r2SCAN+rVV10 gives C12H12F6N4Si (space group P-1) a silicon electric field gradient (Vzz) of 1.50 ×10²¹ V/m² and a Si quadrupolar asymmetry parameter ηQ of 0.10.

DFT (r2SCAN) gives hexagonal SnCu2Pa (space group P63/mmc) a copper electric field gradient (Vzz) of -3.06 ×10²¹ V/m², a Cu quadrupolar asymmetry parameter ηQ of 0.00, a Cu quadrupolar coupling constant CQ (absolute value) of 16.3 MHz, a highest ν_NQR(Cu) of 8.14 MHz, a tin electric field gradient (Vzz) of -7.73 ×10²¹ V/m² and a Sn quadrupolar asymmetry parameter ηQ of 0.00.